pseudobrookite Ti2MgO5 by rigid-ion Morse (force field) => unit-cell volume 372.8 Å³, number of formula units Z 4
SnO2 in P4_2/nmc, no. 137 by LDA => unit cell volume 66.85 Å³, number of atoms in the cell 6, volume per atom 11.14 Å³
hexagonal CoMnGe in P6_3/mmc, no. 194 by r2SCAN => volume of the unit cell 76.44 Å³, number of atoms in the cell 6
AuAg4Zn4 in I4/mmm by r2SCAN => cell volume 284.8 Å³, number of atoms in the cell 18